DFT results

- Na2CuF4 [P21/c]: HSE06 hybrid DFT electronic part of the relative permittivity (ε$_{el}$) 2.02, refr. index 1.42, Δn 0.048, sub-bandgap reflectance 0.030, α$_{el}$ 5.07 Å³ per formula unit
- ScRh$_{3}$B [Pm$\bar{3}$m]: SCAN calculated VBM–CBM gap 0.00 eV
- Rb2TcIBr5 [I4mm]: r²SCAN+rVV10 energy above the convex hull 8 meV/atom, cohesive energy of the solid 3.15 eV/atom, volumetric mass density 4.46 g cm⁻³, heat of formation with spin-orbit effects included -1.237 eV/atom
- Ba3HfF10 [Cmcm], interstitial H: HSE06 hybrid DFT trap level E$_{t}$ − E$_{v}$ (+/-) 5.99 eV, trap depth E$_{c}$ − E$_{t}$ (+/-) 2.96 eV
- Mg2ZnP2 [P3m1], at 300 K: r2SCAN meta-GGA phononic part of the thermal conductivity 2.0 W/(m K), lattice thermal conductivity without isotope scattering 2.0 W/(m K), phonon thermal conductivity for a grain size of 100 nm 1.6 W/(m K), phonon thermal diffusivity D$_{ph}$ 0.97 mm²/s, volumetric specific heat at constant volume 2.05 MJ/(m³ K), heat-capacity-weighted phonon–phonon linewidth in per cent of frequency 4.9
- Sr2NiRh3 [R-3m]: r2SCAN meta-GGA mean atomic volume 18.4 Å³ per atom
- EuWO4 [I41/a]: r2SCAN meta-GGA energy above the convex hull 0.0 meV/atom, cohesive energy of the solid 6.45 eV/atom, volumetric mass density 7.82 g cm⁻³, heat of formation with spin-orbit effects included -2.855 eV/atom
- RuPd4PtSi3 [Amm2]: HSE06 hybrid DFT calculated VBM–CBM gap 0.00 eV